DFT results

At the r2SCAN+U level, PbCrReO₆ (space group #149) shows an electron effective mass of 1.90 m_e.
According to r2SCAN+rVV10, Nb(111) (Im3̄m)/Ta₂C(0001) (P3̄m1) has a W_sep of 4.22 J m⁻², a shortest nearest-neighbor distance across the interface of 2.65 Å and a contact potential difference of -1.14 eV.
At the OFR2 level, Al3PSb2 (space group P3m1) shows a V/N of 26.0 Å³ per atom.
At the r2SCAN level, Ag2CdSiS4 (space group Pmn21) shows a thermal-expansion term (dE_g/dT)_TE at room temperature of -0.11 meV/K, an implicit (lattice dilation) part of the zero-point bandgap correction of -17 meV and a lattice-expansion term of the band-gap renormalisation at room temperature of -38 meV.
At the r2SCAN level, SrCuZnGa₂ (space group #119) shows a per-atom electron population of the occupied Ga(4p) states of 2.9 and a band center ε_4p − EF of occupied Ga states of -2.32 eV.
At the r2SCAN+U level, orthorhombic HoFeO₃(001) surface (outermost layer 2 O, subsurface O, from the bulk band edges) (remark: 4f levels left out) shows a CBM depth below vacuum of 3.29 eV.
At the r2SCAN level, PdIn6Ge2 (space group P-62m) shows an intraband plasma frequency of 5.94 eV, a Fermi-surface rms average of vF of 8.82 ×10⁵ m/s, a product of electrical resistivity ρ and carrier mean free path λ of 12.9 ×10⁻¹⁶ Ω m², a smallest principal plasma frequency of 5.78 eV, a largest intraband plasma frequency of 6.23 eV and a ρλ along the most favorable axis of 12.4 ×10⁻¹⁶ Ω m².
At the r2SCAN level, Ti₃SnCN (space group #164) shows a R(450 nm) of 47 %, a R(550 nm) of 49 %, a R(633 nm) of 55 % and a R(650 nm) of 55 %.